Formula; Space group; Functional; Mean ε2 over 800–2500 nm (interband only, no Drude term)
PtSrP2; Cmcm; DFT-r2SCAN; 5.5
Sr6RhPt2; P-31m; DFT-r2SCAN; 24
Sn3AgSr2; Cm; DFT-r2SCAN; 28
GaPt2Ca2Ge3; Cm; DFT-r2SCAN; 26